NiGe (001) [Pnma] on a WSe2 (0001) [P6_3/mmc] substrate / r²SCAN+rVV10 (remark: this method failed a lab check: work of separation) / work of separation: 0.42 J/m²
TiN (100) [Fm-3m] on a MgAl2C2 (0001) [P-3m1] substrate / r²SCAN+rVV10 (remark: this method failed a lab check: work of separation) / work of separation: 1.50 J/m²